First-principles data

| Crystal | Symmetry | Theory | Remark | Result |
|---|---|---|---|---|
| Ba3SiO | #221 | LDA | - | volume of the conventional unit cell (5 atoms) 145.9 Å³; volume per atom 29.18 Å³ |
| K2SrCu2Ge2Se6 | C2 | r²SCAN+rVV10 | - | volume of the conventional unit cell 722.8 Å³; number of atoms in the cell 26 |
| LuMn2O5 | #55 | r²SCAN+U | - | volume of the conventional unit cell (Z = 4) 341.1 Å³; volume per atom 10.66 Å³ |
| zinc blende HgO | - | SCAN | - | volume of the conventional unit cell (Z = 4) 142.4 Å³ |
| ordered ZnSe0.5Te0.5 | #160 | Stillinger-Weber (force field) | - | volume of the conventional unit cell (hexagonal axes) 307.6 Å³; number of atoms in the cell 12 |
| 24R-SiC | - | PET-OMat-S+D3(BJ) (machine-learned potential) | - | volume of the conventional unit cell (hexagonal axes) 492.6 Å³; number of atoms in the cell 48; volume per atom 10.26 Å³ |
| Cs2Ag2TiSe4 | C222 | r²SCAN | - | volume of the conventional unit cell 560.8 Å³; number of atoms in the cell 18; volume per atom 31.15 Å³ |
| tetragonal ZrO2 | - | MACE-MPA-0+D3(BJ) (machine-learned potential) | - | volume of the conventional unit cell 69.18 Å³; number of atoms in the cell 6 |
| UO2Cl2 | R-3m | r²SCAN+D3(BJ) | - | volume of the conventional unit cell (hexagonal axes, Z = 3) 293.9 Å³ |
| IrCu | #187 | LDA | - | volume of the conventional unit cell 25.65 Å³; number of formula units Z 1 |
| half-Heusler LiAlSn | - | PBEsol | - | volume of the conventional unit cell 259.8 Å³; number of atoms in the cell 12 |
| cubic antiperovskite La3AlN | - | r²SCAN | - | volume of the conventional unit cell 132.3 Å³; number of formula units Z 1 |
| Zr2N | P42/mnm | PET-OMat-S (machine-learned potential) | - | volume of the conventional unit cell 96.99 Å³; number of atoms in the cell 6; volume per atom 16.16 Å³ |
| ordered Hf0.5Zr0.5 | #65 | PBE | - | volume of the conventional unit cell (4 atoms) 90.48 Å³ |
| Hf2TiSnZn2N2 | #38 | HSE06 | - | volume of the conventional unit cell 240.2 Å³; number of atoms in the cell 16 |
| Ho2S3 | #167 | r²SCAN+rVV10 | - | volume of the conventional unit cell (hexagonal axes, Z = 6) 738.3 Å³ |
| chalcopyrite AgGaSe2 | - | PBEsol+D3(BJ) | - | volume of the conventional unit cell 379.2 Å³; number of atoms in the cell 16; volume per atom 23.70 Å³ |
| rock salt LaN | - | SCAN | - | volume of the conventional unit cell (Z = 4) 148.0 Å³ |
| GdPt3B | #99 | r²SCAN | - | volume of the conventional unit cell 79.95 Å³; number of atoms in the cell 5 |
| CrCoIrPdPtZn3 | P4mm | r²SCAN | - | volume of the conventional unit cell (Z = 1) 106.4 Å³ |
| Mg4CuAg2 | #166 | r²SCAN+SOC | - | volume of the conventional unit cell (hexagonal axes) 398.3 Å³; number of formula units Z 3 |
| KCoAu3C6N6 | #149 | vdW-DF2 | doubtful: the run may have ended in a false, metastable or unconverged electronic or spin state | volume of the conventional unit cell 329.5 Å³; number of formula units Z 1; volume per atom 19.38 Å³ |
| TeO3 | #12 | PET-MAD-S 1.6+D3(BJ) (machine-learned potential) | - | volume of the conventional unit cell 221.8 Å³; number of atoms in the cell 16 |
| Ba2Ce3O8 | #12 | r²SCAN | - | volume of the conventional unit cell (Z = 2) 498.7 Å³; volume per atom 19.18 Å³ |
| Ni4Cu5Sn3 | #156 | PET-OMat-S (machine-learned potential) | - | volume of the conventional unit cell 163.9 Å³; number of formula units Z 1 |
| BaCrRuH6 | I41md | r²SCAN | - | volume of the conventional unit cell (36 atoms) 433.8 Å³; volume per atom 12.05 Å³ |
| VSe2 | Pbca | HSE06 | doubtful: it relaxed to a cell whose proportions differ from the given one's by over 8% | volume of the conventional unit cell 467.1 Å³; number of formula units Z 8 |
| Cs3As | #194 | r²SCAN | - | volume of the conventional unit cell (Z = 2) 377.1 Å³ |
| Ni2CuPb | #156 | PET-OMat-S (machine-learned potential) | - | volume of the conventional unit cell (12 atoms) 170.7 Å³ |
| ScRhInAl4 | #123 | PBEsol | - | volume of the conventional unit cell (7 atoms) 122.8 Å³; volume per atom 17.54 Å³ |
| AuCu3-type YSn3 | Pm-3m | PBEsol | - | volume of the conventional unit cell (4 atoms) 100.2 Å³ |
| YScGaN3 | #44 | r²SCAN+rVV10 | - | volume of the conventional unit cell 143.0 Å³; number of formula units Z 2 |